First-principles data

[LDA] rhombohedral CaBi2O4 [R-3m]: unit cell volume (hexagonal axes, 21 atoms) = 371.6 Å³
[r²SCAN] tetragonal MgFe2Rh4Al [P4/mmm]: unit cell volume = 108.6 Å³, number of formula units Z = 1, volume per atom = 13.57 Å³
[r²SCAN] cubic Cu3V4O12 [Im-3]: unit cell volume = 369.0 Å³, number of atoms in the cell = 38
[r²SCAN] triclinic Zn15PdO12S4 [P1]: unit cell volume (32 atoms) = 433.9 Å³, volume per atom = 13.56 Å³